BiAgY<sub>2</sub>O<sub>6</sub> (space group R3) by r2SCAN => energy above the convex hull 82 meV per atom, cohesive energy (E<sub>coh</sub>) 5.30 eV/atom, calculated density 6.63 g cm⁻³, heat of formation with spin-orbit effects included -2.208 eV/atom
ordered Cs<sub>1.5</sub>K<sub>0.5</sub>NaBi (space group P3m1) by r2SCAN+rVV10 => energy above the convex hull 16 meV per atom, cohesive energy (E<sub>coh</sub>) 1.85 eV/atom, calculated density 4.18 g cm⁻³, heat of formation with spin-orbit effects included -0.513 eV/atom
TiLiO<sub>2</sub> (space group Fddd) by r2SCAN+U => energy above the convex hull 7 meV per atom, calculated density 3.95 g cm⁻³ [experimental value: TiLiO2 (Fm-3m): density 3.8 g/cm³ (powder, cubic, disordered Li and Ti)]
Ni5GeO4(BO3)2 (space group Pmc21) by r2SCAN+U => energy above the convex hull 48 meV per atom, calculated density 5.44 g cm⁻³